manganese titanium vanadium oxide (MnTiV4O14) (R-3, No. 148) by r2SCAN+U → volume of the unit cell (hexagonal axes) 3485 Å³, number of atoms in the cell 240, volume per atom 14.52 Å³
CaMgH4 (P21/m) by LDA (remark: doubtful: it relaxed to a cell whose proportions differ from the given one's by over 8%) → volume of the unit cell 118.9 Å³, number of atoms in the cell 12
W-Ni-Ir-Co compound W2Ni3IrCo2 (Pm, No. 6) by MACE-MPA-0 (machine-learned potential) → volume of the unit cell 98.90 Å³, number of formula units Z 1, volume per atom 12.36 Å³
TiVWCo (Imm2) by HSE06 → volume of the unit cell (8 atoms) 108.4 Å³
Ag-Au-In compound Ag2Au3In (R32, No. 155) by r2SCAN → volume of the unit cell (hexagonal axes) 324.0 Å³, number of atoms in the cell 18
Au-Cu compound AuCu5 (P-62m, No. 189) by r2SCAN → volume of the unit cell (6 atoms) 75.36 Å³
zirconium platinum silicide (ZrPtSi) (F-43m, No. 216) by r2SCAN → volume of the unit cell (Z = 4) 227.8 Å³, volume per atom 18.98 Å³
HfV3O8 (Pmmm) by PET-OMat-S (machine-learned potential) → volume of the unit cell 131.5 Å³, number of formula units Z 1